Computed values

According to PBEsol, Li2B4O7 (I41cd) has a unit-cell volume (Z = 8) of 946.4 Å³.
At the PBE level, MoWO$_{6}$ (P4/n) shows a conventional cell volume of 227.3 Å³ and a number of formula units Z of 2.
According to r2SCAN, NiAs-type aluminium arsenide (P6$_{3}$/mmc) has a unit cell volume of 72.24 Å³ and a number of atoms in the cell of 4.
At the r2SCAN level, BaGeP2 (I-42d) shows a unit cell volume (Z = 4) of 416.0 Å³ and a volume per atom of 26.00 Å³.
According to LDA, K$_{3}$BrI$_{2}$ (P4/mmm) has a conventional cell volume of 198.9 Å³ and a number of atoms in the cell of 6.
According to r2SCAN, Ga$_{4}$Rh$_{2}$Sc (R$\bar{3}$m) has a unit cell volume (hexagonal axes) of 334.0 Å³ and a number of atoms in the cell of 21.
At the PBE level, Ag (metallic silver) shows a unit cell volume of 71.27 Å³, a number of atoms in the cell of 4 and a volume per atom of 17.82 Å³.
According to r2SCAN, PdBa (Pm$\bar{3}$m) has a volume of the conventional unit cell (Z = 1) of 58.06 Å³.
At the r2SCAN level, Ta2GaC MAX phase (P63/mmc) shows a volume of the conventional unit cell of 113.3 Å³ and a number of formula units Z of 2.
According to PET-OMAD-S (machine-learned potential), Hg6TeS2Se3 (C2) has a cell volume of 683.3 Å³, a number of atoms in the cell of 24 and a volume per atom of 28.47 Å³.
According to PET-OMAD-S (machine-learned potential), Mg$_{5}$Se$_{2}$S$_{2}$Te (Cm) has a unit cell volume of 404.5 Å³ and a number of formula units Z of 2.
According to r2SCAN, ZnCu$_{2}$GeSe$_{2}$S$_{2}$ (C2) has a conventional cell volume of 321.1 Å³, a number of atoms in the cell of 16 and a volume per atom of 20.07 Å³.
According to r2SCAN, MnCd2In4Pb2 (P-1) has a unit cell volume of 452.5 Å³, a number of formula units Z of 2 and a volume per atom of 25.14 Å³.
At the r2SCAN level, Mo$_{2}$TiNb$_{2}$ (I4/mmm) shows a unit cell volume of 167.2 Å³ and a number of atoms in the cell of 10.
According to vdW-DF3-opt1, Ca$_{2}$SnO$_{4}$ (dicalcium stannate) (Pbam) has a volume of the conventional unit cell of 181.5 Å³ and a number of atoms in the cell of 14.
According to r2SCAN, Cu$_{3}$Mg$_{4}$As$_{4}$ (P$\bar{4}$2m) has a unit cell volume of 190.6 Å³ and a number of atoms in the cell of 11.
At the PET-OMAD-S (machine-learned potential) level, SiO$_{2}$ (silicon(IV) oxide) (P3$_{1}$21) shows a conventional cell volume of 116.0 Å³, a number of formula units Z of 3 and a volume per atom of 12.89 Å³.
According to HISS, MgGa2SiN4 (Pmm2) has a unit cell volume of 86.79 Å³ and a number of formula units Z of 1.
According to r2SCAN, VTa$_{4}$ (I4/m) has a unit cell volume of 172.2 Å³ and a number of atoms in the cell of 10.
According to r²SCAN+SOC, InMgCaNaBr$_{6}$ (R3) has a unit cell volume (hexagonal axes) of 926.1 Å³ and a number of atoms in the cell of 30.
According to r²SCAN+rVV10, Cd$_{3}$Cu (P6$_{3}$/mmc) has a volume of the unit cell (8 atoms) of 143.5 Å³ and a volume per atom of 17.94 Å³.
According to r2SCAN, Zn2GaAsS2 (Imm2) has a cell volume (36 atoms) of 743.0 Å³.
At the r2SCAN level, Ca$_{2}$SrSi (P4/mmm) shows a unit-cell volume of 138.7 Å³, a number of formula units Z of 1 and a volume per atom of 34.69 Å³.
According to PBEsol, SiSeS (P2/m) has a unit cell volume (6 atoms) of 110.7 Å³.
At the r²SCAN+rVV10 level, ReSrN$_{3}$ (C2/c) shows a cell volume of 662.4 Å³ and a number of formula units Z of 8.
At the PET-MAD-S 1.6+D3(BJ) (machine-learned potential) level, In$_{4}$Se$_{3}$S (Pm) shows a cell volume V of 207.0 Å³, a number of formula units Z of 1 and a volume per atom of 25.87 Å³.
At the r2SCAN level, Ga$_{5}$As$_{4}$Sb (I$\bar{4}$m2) shows a unit cell volume of 478.3 Å³ and a number of formula units Z of 2.
According to PET-OMat-S (machine-learned potential), Pd$_{4}$Nb$_{4}$SiGe$_{3}$ (Pm) has a unit cell volume of 191.5 Å³ and a number of atoms in the cell of 12.
At the PBEsol level, Ga$_{2}$NP (Pm) shows a unit cell volume of 246.8 Å³, a number of formula units Z of 4 and a volume per atom of 15.43 Å³.
At the LDA level, YCN2F (Cmcm) shows a unit cell volume (Z = 4) of 219.5 Å³.
At the PBEsol+SOC level, Zn$_{2}$Cu$_{2}$Pd (R$\bar{3}$m) shows a conventional cell volume (hexagonal axes, Z = 3) of 191.5 Å³.
According to r2SCAN, AlLa$_{3}$Te$_{6}$ (P2$_{1}$2$_{1}$2) has a unit-cell volume of 1312 Å³, a number of atoms in the cell of 40 and a volume per atom of 32.79 Å³.